Simulation summary

| formula | symmetry | functional | conventional cell volume [Å³] | number of formula units Z |
|---|---|---|---|---|
| BeK3H5 | Pnma | r2SCAN+rVV10 | 585.4 | 4 |